Q: What does optB86b-vdW give for TiVGe (space group No. 46)?
A: The density of states within about 0.2 eV of the Fermi energy is 0.854 states/eV per atom.

Q: What does DFT-HSE06 give for a (110) film of Zr2NbAg (about 7 Å thick, with Au for the outermost Ag)?
A: The density of states within about 0.2 eV of the Fermi energy is 1.046 states/eV per atom.

Task: estimate the DFT-HSE06 result for MgSc2Hf (space group No. 123).
Answer: density of states within about 0.2 eV of the Fermi energy 0.628 states/eV per atom and mean magnitude of the group velocity on the Fermi surface 3.265 10⁵ m/s

Task: estimate the r2SCAN+D3(BJ) result for Ag3Cu4 (space group No. 139).
Answer: density of states within about 0.2 eV of the Fermi energy 0.291 states/eV per atom

Q: What does PBEsol+SOC give for PuNTe (space group No. 129) (+3% biaxial strain in the (001) plane)?
A: The density of states within about 0.2 eV of the Fermi energy is 1.792 states/eV per atom, the largest local spin magnetic moment μ_spin is 3.520 μ_B and the largest orbital moment magnitude on any atom is 1.446 μ_B.

Q: What does DFT-PBEsol give for Sc4ZrAg (space group P4/mmm)?
A: The density of states within about 0.2 eV of the Fermi energy is 1.470 states/eV per atom.

Task: estimate the AM05 result for ordered In0.5Al0.5As0.5Sb0.5 (space group No. 11).
Answer: density of states within about 0.2 eV of the Fermi energy 0.365 states/eV per atom

Q: What does HLE17 give for ordered Zr0.5Ti0.5FeIrSi (space group No. 115)?
A: The density of states within about 0.2 eV of the Fermi energy is 0.490 states/eV per atom.

Q: What does DFT-r2SCAN give for Ti3AlC (space group No. 221) (+2.4% biaxial strain in the (001) plane, other dimensions held)?
A: The density of states within about 0.2 eV of the Fermi energy is 0.631 states/eV per atom, the energy relative to the unstrained structure is 20.19 meV per atom and the mean in-plane stress (negative in compression) is 8.685 GPa.

Task: estimate the r2SCAN+rVV10 result for PdCoSn6 (space group No. 148).
Answer: density of states within about 0.2 eV of the Fermi energy 0.594 states/eV per atom

Task: estimate the DFT-r2SCAN result for Ca6In2O (space group Fm-3m) (+1% biaxial strain in the (110) plane).
Answer: density of states within about 0.2 eV of the Fermi energy 1.001 states/eV per atom, energy relative to the unstrained structure 1.323 meV per atom and mean in-plane stress (negative in compression) 0.777 GPa

Task: estimate the AM05 result for PdZn4 (space group No. 71) (on the lattice of PdCu4).
Answer: density of states within about 0.2 eV of the Fermi energy 0.265 states/eV per atom

Task: estimate the HSE06+D3(BJ) result for indium monoselenide (space group No. 216).
Answer: density of states within about 0.2 eV of the Fermi energy 0.468 states/eV per atom and mean magnitude of the group velocity on the Fermi surface 6.226 10⁵ m/s

Task: estimate the optB86b-vdW result for Ti2PtAu (space group No. 123) (on the lattice of Ti2PtPd).
Answer: density of states within about 0.2 eV of the Fermi energy 1.152 states/eV per atom, mean magnitude of the group velocity on the Fermi surface 3.823 10⁵ m/s and largest local spin magnetic moment μ_spin 0.000 μ_B

Q: What does DFT-r2SCAN give for Ta2HfAsP2 (space group No. 38) (on the lattice of Ta2NbAsP2)?
A: The density of states within about 0.2 eV of the Fermi energy is 0.577 states/eV per atom, the direction-averaged ωp is 3.231 eV and the direction-averaged ρλ is 17.38 10⁻¹⁶ Ω m².

Q: What does vdW-DF-cx give for InBSb2 (space group P-4m2) (+1% uniaxial strain along [100])?
A: The density of states within about 0.2 eV of the Fermi energy is 0.110 states/eV per atom, the energy relative to the unstrained structure is 0.489 meV per atom and the uniaxial stress (tension positive) is 0.609 GPa.

Task: estimate the LDA (VWN) result for titanium monoselenide (space group No. 194) (-0.5% uniaxial strain along [0001]).
Answer: density of states within about 0.2 eV of the Fermi energy 0.587 states/eV per atom and mean magnitude of the group velocity on the Fermi surface 2.449 10⁵ m/s

Q: What does vdW-DF2 give for Y3Ni4Zn2 (space group No. 12) (on the lattice of Sc3Ni4Zn2)?
A: The density of states within about 0.2 eV of the Fermi energy is 0.469 states/eV per atom.

Q: What does DFT-PBEsol give for Cr2Ru3Sn (space group No. 123) (on the lattice of Cr2Ru3Al)?
A: The density of states within about 0.2 eV of the Fermi energy is 1.169 states/eV per atom, the spin polarization ratio near the Fermi energy is 38.36 %, the largest local spin magnetic moment μ_spin is 1.169 μ_B, the MAE (positive for easy axis) is -0.005 meV per atom, the magnetocrystalline anisotropy energy per unit volume (positive values favor an easy axis) is -0.060 MJ/m³ and the orbital moment of the most magnetic element is 0.001 μ_B.

Q: What does rMS-RPBEl give for RuPt4 (space group No. 166)?
A: The density of states within about 0.2 eV of the Fermi energy is 1.336 states/eV per atom.

Q: What does HLE17 give for AlAgF6 (space group R-3) (-2% uniaxial strain along [0001]) (remark: doubtful: the average over energy may be far from the value at the Fermi level itself, and can even change the other way)?
A: The density of states within about 0.2 eV of the Fermi energy is 1.345 states/eV per atom.

Task: estimate the DFT (LDA) result for AgCu2Pt (space group P-6m2).
Answer: density of states within about 0.2 eV of the Fermi energy 0.340 states/eV per atom and mean magnitude of the group velocity on the Fermi surface 8.788 10⁵ m/s

Task: estimate the WC result for Cu3Ti (space group Fm-3m).
Answer: density of states within about 0.2 eV of the Fermi energy 0.717 states/eV per atom, mean magnitude of the group velocity on the Fermi surface 3.329 10⁵ m/s, VRH shear modulus G 55.22 GPa, Hill Young's modulus EH 149.4 GPa, elastic constant C11 290.1 GPa and elastic constant C12 50.82 GPa

Q: What does DFT-HSE06 give for Pb2Si3C3 (space group No. 6)?
A: The density of states within about 0.2 eV of the Fermi energy is 0.243 states/eV per atom.

Q: What does DFT-r2SCAN give for MgZr3 (space group No. 139) (+1.5% biaxial strain in the (001) plane) (remark: doubtful: the average over energy may be far from the value at the Fermi level itself, and can even change the other way)?
A: The density of states within about 0.2 eV of the Fermi energy is 0.796 states/eV per atom.

Task: estimate the DFT-r2SCAN result for HfTaW2Ge2 (space group P4mm) (on the lattice of HfTaV2Ge2).
Answer: density of states within about 0.2 eV of the Fermi energy 0.471 states/eV per atom, elastic constant C11 309.3 GPa, elastic constant C12 381.0 GPa, elastic constant C13 153.2 GPa, elastic constant C33 462.4 GPa and elastic constant C44 88.72 GPa

Task: estimate the DFT-r2SCAN result for Mo4ZnSiC2 (space group No. 187) (on the lattice of Mo4ZnGaC2) (remark: doubtful: the average over energy may be far from the value at the Fermi level itself, and can even change the other way).
Answer: density of states within about 0.2 eV of the Fermi energy 0.463 states/eV per atom

Task: estimate the HSE12s result for the (010) facet of Ti3Ir2CuGaAl2 (space group No. 38) (6.2 Å film).
Answer: density of states within about 0.2 eV of the Fermi energy 0.579 states/eV per atom

Q: What does DFT-r2SCAN give for NiIn4Ag (space group No. 123) (+1.5% biaxial strain in the (001) plane, other dimensions held)?
A: The density of states within about 0.2 eV of the Fermi energy is 0.403 states/eV per atom.

Q: What does PBEsol+SOC give for ZrNb2W3 (space group No. 123) (on the lattice of MoNb2W3)?
A: The density of states within about 0.2 eV of the Fermi energy is 0.920 states/eV per atom.

Q: What does DFT-HSE06 give for Ta2SiC (space group No. 44) (on the lattice of W2SiC)?
A: The density of states within about 0.2 eV of the Fermi energy is 0.181 states/eV per atom and the mean magnitude of the group velocity on the Fermi surface is 4.118 10⁵ m/s.

Q: What does DFT-HSE06 give for Ta3MoC4 (space group No. 166)?
A: The density of states within about 0.2 eV of the Fermi energy is 0.284 states/eV per atom.